According to r2SCAN+rVV10, WS3 (tungsten(VI) sulfide) (space group Amm2) has a volume of the conventional unit cell of 228.6 Å³ and a number of formula units Z of 2. At the DFT (r2SCAN) level, Ti6GaAl (space group Fm-3m) shows a conventional cell volume (32 atoms) of 524.5 Å³. According to HSEsol, chalcopyrite silver selenogallate has a unit cell volume (Z = 4) of 386.4 Å³. According to DFT (PBEsol), Ta2Nb2Mn (space group Fmmm) (remark: doubtful: it relaxed to a cell whose proportions differ from the given one's by over 8%) has a unit-cell volume of 320.7 Å³ and a number of formula units Z of 4. According to DFT (PBE), CrMo2N4W (space group P-3m1) has a volume of the unit cell (8 atoms) of 77.66 Å³. At the PET-OMat-S (machine-learned potential) level, Fe2O8TaV (space group Amm2) shows a unit cell volume (24 atoms) of 311.0 Å³. At the DFT (r2SCAN) level, LiScGaZr2N5 (space group P3m1) shows a unit cell volume (10 atoms) of 120.1 Å³. At the TPSS level, NiAs-type SnCu (space group P63/mmc) shows a unit-cell volume (Z = 2) of 74.62 Å³. According to PBEsol+D3(BJ), Zn2GeO4 (zinc orthogermanate) (space group I-42m) has a volume of the conventional unit cell of 180.2 Å³ and a number of formula units Z of 2. According to DFT (PBEsol), La2Se4Sn (space group C2/m) has a unit cell volume (14 atoms) of 441.0 Å³ and a volume per atom of 31.50 Å³. According to DFT-LDA, CuRh2Sn (space group P4/mmm) has a unit cell volume (Z = 1) of 56.67 Å³. At the HSEsol level, Al5As3S3 (space group Pmm2) shows a volume of the conventional unit cell (11 atoms) of 247.1 Å³ and a volume per atom of 22.46 Å³.